DFT results

| Formula | Space group | Theory | Remark | Result |
|---|---|---|---|---|
| Na3Sc(BO3)2 | P21/c | DFT-r2SCAN | - | conventional cell volume (24 atoms) 264.0 Å³ |
| MoSe2 | R3m | HSE06+D3 | - | conventional cell volume (hexagonal axes, Z = 3) 169.4 Å³ |
| CoAl2Ga2 | C2/m | DFT-r2SCAN | - | conventional cell volume (Z = 4) 300.9 Å³ |
| AuPt | P4/mmm | EAM (force field) | - | conventional cell volume 34.10 Å³; number of formula units Z 1 |
| wurtzite AlN | P63mc | AM05 | - | conventional cell volume (4 atoms) 42.06 Å³ |
| MgNi26Pd2In8Ga3N8 | Pm | DFT-r2SCAN | - | conventional cell volume 567.4 Å³; number of formula units Z 1 |
| L12 ScAl3 | Pm-3m | HSE06+D3 | - | conventional cell volume (Z = 1) 65.00 Å³; volume per atom 16.25 Å³ |
| TaLuN2O | Pmc21 | DFT-PBEsol | - | conventional cell volume 122.3 Å³; number of formula units Z 2 |
| NbZr2Ge2 | P4/mbm | DFT-r2SCAN | - | conventional cell volume (Z = 2) 185.0 Å³ |
| Ti2Hf2Sr4O11 | Pm | SevenNet-0 (machine-learned potential) | - | conventional cell volume 262.3 Å³; number of formula units Z 1 |
| NbFeBa2O6 | P4/mmm | MACE-MPA-0 (machine-learned potential) | not the ground state | conventional cell volume (10 atoms) 139.8 Å³ |
| Al6Cu2AgCo | P3m1 | EAM (force field) | - | conventional cell volume (Z = 1) 164.8 Å³ |
| MoHf2N3 | Immm | DFT-r2SCAN | - | conventional cell volume 133.9 Å³; number of formula units Z 2; volume per atom 11.15 Å³ |
| HfCuRbS3 | Cmcm | DFT-PBE | - | conventional cell volume 550.8 Å³; number of atoms in the cell 24 |
| Pt4Ca3Ge4 | Immm | DFT-r2SCAN | - | conventional cell volume (22 atoms) 446.2 Å³ |
| Fe2CaAs2 | I4/mmm | DFT-r2SCAN | - | conventional cell volume (10 atoms) 185.8 Å³ |
| V2CdLi2O7 | I4/mmm | PBE+U | - | conventional cell volume 252.0 Å³; number of formula units Z 2; volume per atom 10.50 Å³ |
| LiRb2AsO4 | Cmc21 | DFT-r2SCAN | - | conventional cell volume 535.4 Å³; number of formula units Z 4 |
| MoBO4 | I41/amd | r²SCAN+U | - | conventional cell volume (24 atoms) 212.6 Å³ |
| La2CaTe4 | I-42d | DFT-HSE06 | - | conventional cell volume (28 atoms) 900.2 Å³; volume per atom 32.15 Å³ |
| NbRuMo4 | P3m1 | DFT-r2SCAN | - | conventional cell volume 93.96 Å³; number of atoms in the cell 6; volume per atom 15.66 Å³ |
| CoOsZrHf | F-43m | MACE-MPA-0 (machine-learned potential) | - | conventional cell volume 271.7 Å³; number of formula units Z 4 |
| LuYO3 | R3c | DFT (LDA) | doubtful | conventional cell volume (hexagonal axes) 398.9 Å³; number of formula units Z 6 |
| HfCdMgGeO6 | R3 | SevenNet-0 (machine-learned potential) | - | conventional cell volume (hexagonal axes, 30 atoms) 341.8 Å³ |